First-principles data

tetragonal Cu1 Ge3 Ni4 Y2 in P-4m2 by DFT (r2SCAN) → shortest Ni–Ge distance 2.31 Å, shortest Ni–Cu distance 2.35 Å, shortest Y–Ni distance 3.07 Å
tetragonal Ga1 Mg1 Y2 in P4/mmm by DFT (r2SCAN) → shortest Y–Ga distance 3.11 Å, shortest Y–Mg distance 3.27 Å
tetragonal Al2 Ir2 Mn3 Ti1 in P-4m2 by DFT (r2SCAN) → shortest Mn–Al distance 2.58 Å, smallest manganese–manganese separation d_min 2.58 Å, shortest Ir–Al distance 2.61 Å, shortest Ti–Ir distance 2.61 Å
trigonal Ba2 C2 Ni1 in P-3m1 by DFT (r2SCAN) → smallest carbon–carbon separation d_min 1.31 Å, shortest Ni–C distance 1.81 Å, shortest Ba–C distance 3.01 Å
cubic As1 Au7 in Fm-3m by DFT (r2SCAN) → shortest Au–As distance 2.93 Å, smallest gold–gold separation d_min 2.93 Å
Sb2S3 in P21/c by r²SCAN+rVV10 → shortest Sb–S distance 2.44 Å
Mg3IO6 in R-3 by DFT (r2SCAN) → shortest I–O distance 1.88 Å, shortest Mg–O distance 2.01 Å
rhombohedral Al1 Fr2 O12 Te3 in R-3m by DFT (r2SCAN) → shortest Te–O distance 1.87 Å, shortest Al–O distance 1.90 Å, shortest Fr–O distance 3.10 Å
cubic In1 Sc2 Zn1 in Fm-3m by DFT (r2SCAN) → shortest Sc–In distance 2.99 Å, shortest Sc–Zn distance 2.99 Å
orthorhombic Cl3 Cr1 F1 Rb2 in Immm by r²SCAN+U+rVV10 → shortest Cr–F distance 2.01 Å, shortest Cr–Cl distance 2.58 Å, shortest Rb–Cl distance 3.19 Å
orthorhombic La1 Li1 S3 Sr1 in Pnma by DFT (r2SCAN) → shortest Li–S distance 2.35 Å, shortest La–S distance 2.91 Å, shortest Sr–S distance 3.02 Å
Ti4SnP2S in P-6m2 by DFT (r2SCAN) → shortest Ti–P distance 2.39 Å, shortest Ti–S distance 2.57 Å, shortest Ti–Sn distance 2.91 Å
cubic Ca3 Pd20 Si6 in Fm-3m by DFT (r2SCAN) → shortest Pd–Si distance 2.41 Å, shortest Ca–Pd distance 2.85 Å
monoclinic Au2 Cu4 Sr3 in C2/m by DFT (r2SCAN) → smallest copper–copper separation d_min 2.40 Å, shortest Cu–Au distance 2.58 Å, shortest Sr–Cu distance 3.22 Å
orthorhombic Ba1 Cu1 Lu1 Se1 Te2 in Cmcm by r²SCAN+rVV10 → shortest Cu–Se distance 2.51 Å, shortest Cu–Te distance 2.61 Å, shortest Lu–Se distance 2.82 Å, shortest Ba–Se distance 3.29 Å
BaPb3Cl8 in I4/mmm by r²SCAN+rVV10 → shortest Pb–Cl distance 3.02 Å, shortest Ba–Cl distance 3.12 Å
orthorhombic Cu5 Y3 in Cmcm by DFT (r2SCAN) → smallest copper–copper separation d_min 2.43 Å, shortest Y–Cu distance 2.88 Å
monoclinic Al3 Ga1 N4 in Cm by DFT (r2SCAN) → shortest Al–N distance 1.88 Å, shortest Ga–N distance 1.93 Å
hexagonal Au1 Cu1 O2 in P63/mmc by DFT (r2SCAN) → shortest Cu–O distance 2.00 Å, shortest Au–O distance 2.02 Å
monoclinic Cu2 In1 S1 Te2 in Cc by r²SCAN+rVV10 → shortest Cu–S distance 2.24 Å, shortest In–S distance 2.49 Å, shortest Cu–Te distance 2.54 Å
monoclinic As2 Ga2 O1 Rb2 in C2/m by r²SCAN+rVV10 → shortest Ga–O distance 1.87 Å, shortest Ga–As distance 2.50 Å, shortest Rb–O distance 3.03 Å
monoclinic Ga1 Sr2 Zn4 in P21/m by DFT (r2SCAN) → shortest Zn–Ga distance 2.55 Å, smallest zinc–zinc separation d_min 2.56 Å, shortest Sr–Zn distance 3.12 Å
monoclinic C12H14N4O4Zn in C2/c by r²SCAN+rVV10 → shortest C–H distance 1.08 Å, shortest C–O distance 1.25 Å, shortest C–N distance 1.32 Å, shortest Zn–N distance 2.09 Å
monoclinic Cl6 In2 Tl1 Y1 in P21/c by r²SCAN+rVV10 → shortest Y–Cl distance 2.63 Å, shortest In–Cl distance 3.00 Å, shortest Tl–Cl distance 3.13 Å